| Crystal | Symmetry | Method | Result |
|---|---|---|---|
| Ra₂SrV₂O₈ | No. 160 | r2SCAN meta-GGA | in-plane (ab) hole effective mass 6.2 m_e; hole effective mass along the c axis 6.8 m_e |
| Sr₂BiScO₆ | No. 14 | r2SCAN meta-GGA | effective hole mass along a direction tilted 4° from the normal to the a–b plane 4.0 m_e; b-axis hole mass m_h,b 4.4 m_e; hole effective mass m_h* at 4° from [100] 4.6 m_e |
| Ba₃In₄O₉ | No. 155 | r2SCAN meta-GGA | in-plane (ab) hole effective mass 1.8 m_e; hole effective mass along the c axis 12 m_e |
| C₁₆H₁₄CdN₆ | No. 14 | r2SCAN+rVV10 | effective hole mass along a direction tilted 3° from the normal to the a–b plane 5.1 m_e; b-axis hole mass m_h,b 27 m_e; hole effective mass m_h* at 3° from [100] 30 m_e |
| rhombohedral CoZrF₆ | - | r2SCAN+U | hole effective mass along the c axis 33 m_e |
| LiBe₂AsH₂ | No. 11 | r2SCAN meta-GGA | hole effective mass m_h* at 13° from [001] 0.47 m_e; valence-band hole effective mass at an angle of 13° to the reciprocal axis a* 1.5 m_e; b-axis hole mass m_h,b 2.9 m_e |
| RbCoH₄ | No. 12 | r2SCAN meta-GGA | hole effective mass along the c axis 0.60 m_e; b-axis hole mass m_h,b 15 m_e; effective hole mass m_h along the reciprocal axis a* 27 m_e |
| Hg3HfO2F6 | R-3m | r2SCAN+rVV10 | in-plane (ab) hole effective mass 1.7 m_e |
| ZnF2·2H2O | C2/m | r2SCAN+rVV10 | m*_h (26° off [101]) 1.7 m_e; b-axis hole mass m_h,b 2.4 m_e; m*_h (12° off [101̄]) 7.3 m_e |
| CdTh(AsO₄)₂ | No. 119 | r2SCAN meta-GGA | in-plane (ab) hole effective mass 3.2 m_e; hole effective mass along the c axis 4.4 m_e |
| ScInWO₆ | No. 163 | r2SCAN meta-GGA | in-plane (ab) hole effective mass 9.2 m_e; hole effective mass along the c axis 1.8 m_e |
| AgNbO(SeO₃)₂ | No. 63 | r2SCAN+rVV10 | b-axis hole mass m_h,b 3.6 m_e; hole effective mass along the c axis 4.7 m_e |
| Sr₂CuO₂(CO₃) | No. 87 | r2SCAN meta-GGA | in-plane (ab) hole effective mass 0.37 m_e |
| K₂CuNbS₄ | No. 70 | r2SCAN+rVV10 | m_h* along a 1.1 m_e; b-axis hole mass m_h,b 4.0 m_e; hole effective mass along the c axis 28 m_e |
| K₃LiMg₂Cl₈ | No. 164 | r2SCAN+rVV10 | in-plane (ab) hole effective mass 1.9 m_e |
| Ba₇Mn(BO₃)₆ | No. 148 | r2SCAN+U | in-plane (ab) hole effective mass 9.2 m_e; hole effective mass along the c axis 6.0 m_e |
| Cu2SnCl6 | R3 | r2SCAN+rVV10 | in-plane (ab) hole effective mass 2.8 m_e |
| KGaMo₂O₈ | No. 15 | r2SCAN meta-GGA | b-axis hole mass m_h,b 7.4 m_e; effective hole mass along a direction tilted 14° from the normal to the a–b plane 11 m_e; hole effective mass m_h* at 14° from [100] 39 m_e |
| CsAgMgBr₄ | No. 11 | r2SCAN+rVV10 | b-axis hole mass m_h,b 0.60 m_e |
| KCuPuSe₃ | No. 63 | r2SCAN+rVV10 | hole effective mass along the c axis 1.1 m_e; m_h* along a 5.8 m_e |
| Sc₃GaS₆ | No. 36 | r2SCAN meta-GGA | m_h* along a 0.30 m_e; hole effective mass along the c axis 1.4 m_e; b-axis hole mass m_h,b 6.0 m_e |
| Sr₂YNbO₆ | No. 12 | r2SCAN meta-GGA | hole effective mass m_h* at 14° from [001] 2.2 m_e; b-axis hole mass m_h,b 3.6 m_e; valence-band hole effective mass at an angle of 14° to the reciprocal axis a* 4.8 m_e |
| Cs₃Cr₂SnCl₉ | No. 5 | r2SCAN+U+rVV10 | b-axis hole mass m_h,b 0.70 m_e; hole effective mass m_h* at 7° from [001] 0.86 m_e; valence-band hole effective mass at an angle of 7° to the reciprocal axis a* 1.9 m_e |
| LaYBr₆ | No. 12 | r2SCAN+rVV10 | m*_h (2° off [101̄]) 1.8 m_e; b-axis hole mass m_h,b 4.1 m_e; m*_h (2° off [101]) 4.3 m_e |